Calculated properties

potassium lithium strontium hydride (KLi2SrH5) (P4/mmm) was studied in DFT-r2SCAN, where its in-plane (ab) hole effective mass equals 0.38 m_e and its c-axis hole effective mass equals 3.5 m_e.
Within DFT-r2SCAN, Sm6OsO12 (R-3) is found to have a formation enthalpy of -3.23 eV atom⁻¹.